Q: What does HISS give for Pr₂CuNi₃B₄ (space group C222)?
A: The net spin moment is 0.60 μB per atom.

Task: estimate the r2SCAN0 result for BaTh(PO₄)₂ (space group C2/c).
Answer: net spin moment 0.00 μB per atom

Q: What does r2SCAN meta-GGA give for Co₃Si₆H (space group R3̄m)?
A: The net spin moment is 0.00 μB per atom.

Task: estimate the r2SCAN meta-GGA result for RhZnAl₂ (space group P6₃/mmc).
Answer: net spin moment 0.00 μB per atom